Computed values

crystal; symmetry; measured; theory; result
C15H16N4O4; C2221; -; r2SCAN+rVV10 shifted to the HSE06 gap; "n_∞ 1.90; clamped-ion dielectric permittivity ε(∞) 3.61; real refractive index (589 nm) 2.03; double refraction at long wavelengths 0.109; birefringence Δn at 589 nm 0.218; Abbe number V_d 7.3"
BaSrSn; Pnma; -; r2SCAN shifted to the HSE06 gap; "n_∞ 3.78; clamped-ion dielectric permittivity ε(∞) 14.3; real refractive index (589 nm) 3.58; double refraction at long wavelengths 0.186; birefringence Δn at 589 nm 1.032; E_onset (direct absorption, α = 1/μm) 0.48 eV"
CaSnF4; P4/mmm; -; r2SCAN shifted to the HSE06 gap; "n_∞ 1.73; clamped-ion dielectric permittivity ε(∞) 2.98; real refractive index (589 nm) 1.76; double refraction at long wavelengths 0.013; birefringence Δn at 589 nm 0.021; Abbe number V_d 28"
Rb₃CePu₂S₆; C2/m; -; r2SCAN+rVV10 shifted to the HSE06 gap; "n_∞ 2.08; clamped-ion dielectric permittivity ε(∞) 4.32; real refractive index (589 nm) 2.17; double refraction at long wavelengths 0.177; birefringence Δn at 589 nm 0.239; E_onset (direct absorption, α = 1/μm) 2.55 eV"
CeCrZrO₆; P4₂nm; -; r2SCAN+U shifted to the HSE06 gap; "n_∞ 2.42; clamped-ion dielectric permittivity ε(∞) 5.86; real refractive index (589 nm) 3.00; double refraction at long wavelengths 0.100; birefringence Δn at 589 nm 0.545; E_onset (direct absorption, α = 1/μm) 1.99 eV"
Ca3Y3N5; P-1; -; r2SCAN shifted to the HSE06 gap; "n_∞ 2.71; clamped-ion dielectric permittivity ε(∞) 7.36; real refractive index (589 nm) 2.90; double refraction at long wavelengths 0.088; birefringence Δn at 589 nm 0.498; E_onset (direct absorption, α = 1/μm) 0.79 eV"
AgCl2F2; P4/mbm; -; r2SCAN+rVV10 shifted to the HSE06 gap; "n_∞ 2.24; clamped-ion dielectric permittivity ε(∞) 5.03; real refractive index (589 nm) 2.94; double refraction at long wavelengths 0.926; birefringence Δn at 589 nm 1.813; E_onset (direct absorption, α = 1/μm) 2.40 eV"
SrMgBr4; P2/m; -; r2SCAN+rVV10 shifted to the HSE06 gap; "n_∞ 1.79; clamped-ion dielectric permittivity ε(∞) 3.19; real refractive index (589 nm) 1.82; double refraction at long wavelengths 0.042; birefringence Δn at 589 nm 0.046; Abbe number V_d 35"
Co₃Nb(PO₄)₄; Pm; -; r2SCAN+U shifted to the HSE06 gap; "n_∞ 1.91; clamped-ion dielectric permittivity ε(∞) 3.64; real refractive index (589 nm) 1.98; double refraction at long wavelengths 0.130; birefringence Δn at 589 nm 0.231; E_onset (direct absorption, α = 1/μm) 1.82 eV"
RbBrCl3; P1; -; r2SCAN+rVV10 shifted to the HSE06 gap; "n_∞ 1.94; clamped-ion dielectric permittivity ε(∞) 3.77; real refractive index (589 nm) 2.05; double refraction at long wavelengths 0.703; birefringence Δn at 589 nm 0.853; Abbe number V_d 11"
Ac2FeSnO6; P21/c; -; r2SCAN+U shifted to the HSE06 gap; "n_∞ 2.07; clamped-ion dielectric permittivity ε(∞) 4.29; real refractive index (589 nm) 2.12; double refraction at long wavelengths 0.008; birefringence Δn at 589 nm 0.008; Abbe number V_d 33"
Rb₇H₅S; Cmcm; -; r2SCAN+rVV10 shifted to the HSE06 gap; "n_∞ 1.69; clamped-ion dielectric permittivity ε(∞) 2.84; real refractive index (589 nm) 1.75; double refraction at long wavelengths 0.018; birefringence Δn at 589 nm 0.025; Abbe number V_d 15"
BaLu₂O₄; Pnma; -; r2SCAN shifted to the HSE06 gap; "n_∞ 1.97; clamped-ion dielectric permittivity ε(∞) 3.90; real refractive index (589 nm) 2.01; double refraction at long wavelengths 0.023; birefringence Δn at 589 nm 0.025; Abbe number V_d 45"
wurtzite InAs; -; "InAs (F-43m): refractive index = 3.44 (high-frequency optical limit); InAs (cubic, F-43m): electronic permittivity = 12.3"; r2SCAN+rVV10 shifted to the HSE06 gap; "n_∞ 3.38; clamped-ion dielectric permittivity ε(∞) 11.4; real refractive index (589 nm) 3.61; double refraction at long wavelengths 0.015; birefringence Δn at 589 nm 0.030; E_onset (direct absorption, α = 1/μm) 0.58 eV"
Tl3Mg2PaS6; C2/m; -; r2SCAN shifted to the HSE06 gap; "n_∞ 2.63; clamped-ion dielectric permittivity ε(∞) 6.93; real refractive index (589 nm) 2.85; double refraction at long wavelengths 0.151; birefringence Δn at 589 nm 0.192; E_onset (direct absorption, α = 1/μm) 2.88 eV"
LuRhF₆; Fm3̄m; -; r2SCAN shifted to the HSE06 gap; "n_∞ 1.51; clamped-ion dielectric permittivity ε(∞) 2.29; real refractive index (589 nm) 1.53; Abbe number V_d 52; E_onset (direct absorption, α = 1/μm) 4.67 eV; computed absorption threshold measured from the band-gap energy 0.26 eV"
MgGaRhO4; P4122; -; r2SCAN shifted to the HSE06 gap; "n_∞ 2.11; clamped-ion dielectric permittivity ε(∞) 4.44; real refractive index (589 nm) 2.17; double refraction at long wavelengths 0.010; birefringence Δn at 589 nm 0.015; Abbe number V_d 22"
Sr₄Ce₃NpN₈; R3̄m; -; r2SCAN shifted to the HSE06 gap; "n_∞ 2.88; clamped-ion dielectric permittivity ε(∞) 8.31; real refractive index (589 nm) 2.80; double refraction at long wavelengths 0.313; birefringence Δn at 589 nm 0.214; E_onset (direct absorption, α = 1/μm) 1.22 eV"
Ba₃V₄S₁₃; C2/c; -; r2SCAN+rVV10 shifted to the HSE06 gap; "n_∞ 2.64; clamped-ion dielectric permittivity ε(∞) 6.94; real refractive index (589 nm) 3.25; double refraction at long wavelengths 0.041; birefringence Δn at 589 nm 0.286; E_onset (direct absorption, α = 1/μm) 2.01 eV"
Fr₂KYbF₆; Fm3̄m; -; r2SCAN shifted to the HSE06 gap; "n_∞ 1.43; clamped-ion dielectric permittivity ε(∞) 2.05; real refractive index (589 nm) 1.44; Abbe number V_d 150; E_onset (direct absorption, α = 1/μm) 9.01 eV; computed absorption threshold measured from the band-gap energy 2.23 eV"
K₂Fe₂Br₇; P1̄; -; r2SCAN+U+rVV10 shifted to the HSE06 gap; "n_∞ 1.81; clamped-ion dielectric permittivity ε(∞) 3.28; real refractive index (589 nm) 1.90; double refraction at long wavelengths 0.015; birefringence Δn at 589 nm 0.036; E_onset (direct absorption, α = 1/μm) 2.74 eV"
K₂SrI₂Cl₂; I4/mmm; -; r2SCAN+rVV10 shifted to the HSE06 gap; "n_∞ 1.69; clamped-ion dielectric permittivity ε(∞) 2.87; real refractive index (589 nm) 1.73; double refraction at long wavelengths 0.031; birefringence Δn at 589 nm 0.034; Abbe number V_d 29"
Tl(NO₃)₂; P1; -; r2SCAN shifted to the HSE06 gap; "n_∞ 1.73; clamped-ion dielectric permittivity ε(∞) 3.01; real refractive index (589 nm) 1.77; double refraction at long wavelengths 0.068; birefringence Δn at 589 nm 0.071; Abbe number V_d 27"
FrPd₂S₃; R3̄m; -; r2SCAN+rVV10 shifted to the HSE06 gap; "n_∞ 2.87; clamped-ion dielectric permittivity ε(∞) 8.22; real refractive index (589 nm) 4.03; double refraction at long wavelengths 0.581; birefringence Δn at 589 nm 1.651; E_onset (direct absorption, α = 1/μm) 1.85 eV"